With r2SCAN, we obtain for scheelite-type PbMoO₄ a self-trapped electron level depth of 1.31 eV, an energy gain on self-trapping of an excess electron of 0.49 eV and a depth of the small electron polaron state localised on molybdenum of 1.31 eV. Calculations on orthorhombic Ca₃Ti₂O₇ (space group Cmc2₁) with r2SCAN yield a self-trapped electron level depth of 0.73 eV, an energy gain on self-trapping of an excess electron of 0.05 eV and a depth of the small electron polaron state localised on titanium of 0.73 eV.